cesium praseodymium protactinium sulfide (Cs₂Pr₂PaS₆) (C2/m, #12) by HSE06 (remark: 4f levels left out) => calculated band gap 1.82 eV
NaSF₅ (Pnma, #62) by r2SCAN => r2SCAN gap without the coupling 5.81 eV
BaGd2S4 (Pnma), at 300 K by r²SCAN+rVV10 => lattice thermal conductivity (a) 2.1 W/(m K), lattice thermal conductivity (b) 5.0 W/(m K), lattice thermal conductivity (c) 2.6 W/(m K)
Sc₃As₂S (Immm, #71) by PBEsol => lowest optical phonon at the zone centre (negative if imaginary) 111.0 cm⁻¹
C₁₆H₁₆BClFeO₃ (P1̄, #2) by r²SCAN+rVV10 => energy above hull 223 meV/atom, cohesive energy 5.02 eV/atom, density 1.55 g/cm³
calcium iron oxide (Ca₅FeO₆) (C2/m, #12) by r²SCAN+U => magnetic moment 0.00 μB per atom
Sc5ZrAl6 (Immm) by r2SCAN => formation energy -0.45 eV per atom
platinum bismuth telluride (PtBi₂Te) (Pnma, #62) by r²SCAN+rVV10 => field gradient Vzz (Bi) 50.7 ×10²¹ V/m², field gradient's asymmetry (Bi) 0.19, quadrupole coupling size (Bi) 517 MHz, highest NQR line (Bi) 85.9 MHz, field gradient's asymmetry (Te) 0.98
NbCu3Po4 (P-43m) by r²SCAN+rVV10 => magnetic moment 0.00 μB per atom
Sc2Rh4ZnAl (R-3m) by rev-vdW-DF2 => density of states within about 0.2 eV of the Fermi level 0.336 states/eV per atom
Dy-Ni-In compound DyNiIn₂ (Cmcm, #63) by r2SCAN => shear modulus 46.0 GPa, Young's modulus 118 GPa, Poisson ratio 0.28, density 9.16 g/cm³, hydrostatic bulk modulus 90.3 GPa, universal anisotropy index 0.94
strontium tantalum oxide (Sr₄Ta₂O₉) (P6₃/m, #176) by r²SCAN shifted to the HSE06 gap => refractive index at 589 nm (across c) 1.92, refractive index at 589 nm (along c) 1.83
ordered Ge₀.₉Si₀.₁ (R3m, #160) by r2SCAN => volume 22.5 Å³ per atom
Mg-Zr compound MgZr₄ (I4/m, #87) by r2SCAN => states at the Fermi level per eV per atom of its element (Zr 4d) 1.04
VCo2Pt (I-4m2) by r2SCAN => shear modulus 115 GPa, Young's modulus 292 GPa
BaCaZrPbO₆ (Cm, #8), superlattice with 1/1 periodicity by r2SCAN => electron effective mass 0.42 electron masses
strontium manganese indium bromide (SrMnInBr₅) (C2/c, #15) by HSE06 => calculated band gap 4.24 eV
actinium aluminum iodide (AcAlI) (P3̄m1, #164) by r²SCAN+rVV10 => magnetisation 0.027 T, spin polarisation at Fermi level -40 %
cobalt manganese sulfide (Co₂MnS₄) (P4₁22, #91) by r2SCAN => magnetisation 0.10 T, spin polarisation at Fermi level 94 %
TaVGaC (P63mc) by r2SCAN => site moments (V) 0.28 μB
As₂Se₂S (R3̄m, #166) by r²SCAN+rVV10 => energy above hull 46 meV/atom, cohesive energy 3.03 eV/atom, density 5.10 g/cm³
lanthanum phosphide (LaP₇) (P2₁/c, #14), mobile electrons by r²SCAN + SOC (remark: The undoped crystal's own electrons and holes change the coefficient by 10 μV/K or more up to 10¹⁸ per cm³ at 900 K, and the second set's often at heavier doping and lower temperature too. Those values hang on the gap, and on giving electrons and holes the same relaxation time. r2SCAN usually makes a gap too narrow. HSE06 gives these bands a gap of 1.43 eV) => highest power factor over relaxation time (300 K) 8.1 ×10¹⁰ W/(m K² s), highest power factor over relaxation time (600 K) 20 ×10¹⁰ W/(m K² s), highest power factor over relaxation time (900 K) 29 ×10¹⁰ W/(m K² s)
C₁₂H₁₂ClN₃O₅ (P1̄, #2) by r²SCAN+rVV10 shifted to the HSE06 gap => calculated onset above band gap 0.02 eV, onset of direct absorption at 10 per μm 2.88 eV, direct absorption at 589 nm 0.00 per μm, efficiency of an ideal solar cell 0.5 μm thick by direct absorption 6.3 %
Sc-Pd-Zn-Ga compound ScPdZnGa (F4̄3m, #216) by r2SCAN => electrons per atom (filled shells, Sc 3d) 2.2, band centre from the Fermi level (filled shells, Sc 3d) -2.35 eV, electrons per atom (filled shells, Pd 4d) 9.3, band centre from the Fermi level (filled shells, Pd 4d) -3.56 eV, electrons per atom (filled shells, Zn 3d) 9.9, band centre from the Fermi level (filled shells, Zn 3d) -7.76 eV